Computed values

| Formula | Space group | Method | ΘD (elastic) [K] |
|---|---|---|---|
| V2MoAl | Ama2 | PBEsol | 405.0 |
| ZrGaIn2 | I4/mmm | PBEsol | 340.5 |
| Sc3Pd4Zn2 | C2/m | PBEsol | 286.2 |
| K₄H₃F | #139 | PBEsol | 319.9 |
| Ta₂V₃ | #69 | PBEsol | 216.8 |
| BaSrCoVO₆ | #216 | PBEsol | 599.3 |
| Ru₆Sn₅P | #71 | PBEsol | 309.9 |
| IrPt₂PdSi₄ | #6 | PBEsol | 370.0 |